DFT results

When Pd6AuGe (space group P4/mmm) is calculated with r2SCAN, the absorption cross section per unit volume of a small sphere in water from 400 to 700 nm is 17 μm²/μm³ and the absorption cross section per unit volume of a small sphere in water from 700 to 1350 nm is 4.6 μm²/μm³.

We ran r2SCAN+U+rVV10 on triclinic PbV(OH)2F3 (space group P-1) and found that its minimum oxygen–hydrogen bond distance d_min is 0.98 angstrom, its minimum hydrogen–fluorine bond distance d_min is 1.63 angstrom, its minimum vanadium–fluorine bond distance d_min is 1.92 angstrom and its minimum lead–oxygen bond distance d_min is 2.44 angstrom.

When Ti3PdC (space group Imma) is calculated with r2SCAN, the unscreened Drude ħω_p is 2.72 eV, the lowest bare plasma energy over all polarisations is 2.48 eV, the first (lowest) plasmon energy is 13.44 eV, the α_s (opaque sample) is 48 %, the fraction of daylight transmitted by a 10-nm-thick film is 27 % and the width of the photon-energy range with hyperbolic dispersion is 0.00 eV.

We ran r2SCAN+rVV10 on triclinic C22H16AgN2O8S8 (space group P-1) and found that its average Ag Bader charge is 0.42 e, its average C Bader charge is 0.34 e, its average O Bader charge is -1.12 e, its average N Bader charge is -1.39 e, its average H Bader charge is 0.09 e and its average S Bader charge is 0.31 e.

When tetragonal ZrPd5Al (space group P4/mmm) is calculated with r2SCAN, the width of the photon-energy range with hyperbolic dispersion is 0.00 eV and the average interband dielectric loss factor ε″ over the 800–2500 nm band is 7.8.

When monoclinic Co2Ni3In (space group P21/m) is calculated with r2SCAN (remark: the magnetic order is undecided), the maximum atomic magnetic moment μ_max is 2.02 μ_B, the magnetization is 0.79 T, the magnitude of the spin polarization at the Fermi level is 45 % and the magnetic energy difference ΔE = E_other − E_FM (lowest-energy other order) is 0.0 meV per magnetic atom.

When tetragonal Mg2Si5As8 (space group P-4) is calculated with HSE06, the computed energy band gap is 0.20 eV.

We ran PBEsol on a 2D sheet of YHBrI (remark: doubtful) and found that its IP is 6.04 eV.

We ran HSE06 + spin-orbit coupling on holes in CsLiMoO4 (space group F-43m) and found that its 900 K Seebeck coefficient when doped to 1e+18 carriers per cubic centimeter is 882 μV/K, its 900 K Seebeck coefficient when doped to 1e+19 carriers per cubic centimeter is 684 μV/K, its 900 K Seebeck coefficient when doped to 1e+20 carriers per cubic centimeter is 486 μV/K and its 900 K Seebeck coefficient when doped to 1e+21 carriers per cubic centimeter is 286 μV/K.

When tetragonal HgAl2Po4 (space group I-4) is calculated with HSE06, the computed energy band gap is 0.87 eV.

We ran PET-OMAD-S (machine-learned potential) on hexagonal ScHf2B6 (space group P6/mmm) and found that its bulk elastic modulus is 212 GPa.

When monoclinic La2AuGa2 (space group C2/m) is calculated with r2SCAN, the N(E_F) including spin-orbit coupling is 0.68 per eV per atom.